{"compound": "K6NCl3", "space_group": "Fm-3m", "method": "PBEsol+D3", "unit cell volume (40 atoms) [Å³]": 1327, "volume per atom [Å³]": 33.18}
{"compound": "Mn₂GeBr₆", "space_group": "C2/m, No. 12", "method": "r2SCAN+rVV10", "volume of the conventional unit cell (18 atoms) [Å³]": 495.5}